| Crystal | Symmetry | System | Method | Result |
|---|---|---|---|---|
| Sc0.5Zr0.5Ge2 | No. 63 | substitutionally disordered alloy | DFT (r2SCAN) | mixing energy per atom (ΔE_mix) -10.6 meV/atom; regular solution parameter Ω -0.127 eV per shared site; density 6.46 g/cc; relative volume of mixing ΔV_mix/V_Vegard -0.2 % |
| Sr2Ru0.467Rh0.533O4 | No. 139 | substitutionally disordered alloy | DFT (r2SCAN) | mixing energy per atom (ΔE_mix) -27.8 meV/atom; regular solution parameter Ω -0.781 eV per shared site; spin magnetisation per atom 0.21 μ_B/atom; density 5.88 g/cc; relative volume of mixing ΔV_mix/V_Vegard 0.6 % |
| Co0.25Al3.75C3 | No. 166 | substitutionally disordered alloy | DFT (r2SCAN) | mixing energy per atom (ΔE_mix) 50.0 meV/atom; regular solution parameter Ω 1.495 eV per shared site; spin magnetisation per atom 0.07 μ_B/atom; density 3.16 g/cc; relative volume of mixing ΔV_mix/V_Vegard 1.0 % |
| CuGa0.25Al0.75Se2 | No. 122 | substitutionally disordered alloy | DFT (r2SCAN) | mixing energy per atom (ΔE_mix) 0.5 meV/atom; regular solution parameter Ω 0.012 eV per shared site; density 4.97 g/cc; relative volume of mixing ΔV_mix/V_Vegard 0.0 % |
| Y0.25Zr0.75IrSi | No. 62 | substitutionally disordered alloy | DFT (r2SCAN) | mixing energy per atom (ΔE_mix) 18.8 meV/atom; regular solution parameter Ω 0.301 eV per shared site; spin magnetisation per atom 0.00 μ_B/atom; density 10.45 g/cc; relative volume of mixing ΔV_mix/V_Vegard -0.1 % |
| In0.5Sc1.5Si2O7 | No. 12 | substitutionally disordered alloy | DFT (r2SCAN) | mixing energy per atom (ΔE_mix) 1.6 meV/atom; regular solution parameter Ω 0.046 eV per shared site; density 3.80 g/cc; relative volume of mixing ΔV_mix/V_Vegard 0.1 % |
| In0.5Ge0.5Te | No. 225 | substitutionally disordered alloy | r2SCAN+rVV10 | mixing energy per atom (ΔE_mix) 9.9 meV/atom; regular solution parameter Ω 0.079 eV per shared site; density 6.53 g/cc; relative volume of mixing ΔV_mix/V_Vegard 0.8 % |
| In0.117Al0.883N | P63mc | random alloy | DFT (r2SCAN) | mixing energy per atom (ΔE_mix) 29.4 meV/atom; regular solution parameter Ω 0.572 eV per shared site; density 3.89 g/cc; relative volume of mixing ΔV_mix/V_Vegard -0.1 % |